formula; space group; theory; result
MnVF5·2H2O; Imma; r2SCAN+U; "V quadrupolar coupling constant CQ (absolute value) 11.8 MHz; highest V NQR frequency 2.54 MHz; O-site Vzz -15.9 ×10²¹ V/m²; oxygen electric field gradient (EFG) asymmetry parameter 0.61; O quadrupolar coupling constant CQ (absolute value) 9.86 MHz; highest O NQR frequency 2.78 MHz"
Rh2Ir7; P-31m; r2SCAN; "N(EF) with SOC 0.92 per eV per atom; binding energy per atom relative to free atoms (SOC included) 6.16 eV atom⁻¹"
LaSiP₃; P2₁/c; r2SCAN; "effective hole mass along a direction tilted 40° from the c axis 0.31 m₀; hole mass 40° off the bc-plane normal 1.9 m₀; effective hole mass parallel to b 7.8 m₀"
Sc₂RhPd₅; Pbam; r2SCAN; "ε′(633 nm) 15; dielectric loss factor ε″ at 633 nm wavelength 17"